First-principles data

* orthorhombic Bi2SiO5(100)/trigonal Si3N4(10-10) heterostructure: r2SCAN+rVV10 with HSE06 band edges valence band discontinuity ΔEv (positive if higher in the film) -0.74 eV
* Sn4TiO10 in P-1, No. 2: HSE06 computed direct band gap 3.78 eV, computed energy gap including spin-orbit interaction 3.79 eV, ρ_calc 6.47 g/cm³, signed distance to the hull of all other phases (positive above) 25 meV per atom
* RuRh3Al4 in Pmmm, neutral Ru vacancy, 32-atom cell: r2SCAN electronic density of states near the Fermi level (within about 0.4 eV) 0.243 states/eV per atom
* SrCl4 in P-1, No. 2: HSE06+BSE ground-state direct-exciton binding energy 2.366 eV, energy of the lowest optically active exciton 3.358 eV